When Fe2Mn in Cmcm, no. 63 (+1.2% biaxial strain parallel to (100)) is calculated with HSE, the volume is 9.9 Å³/atom.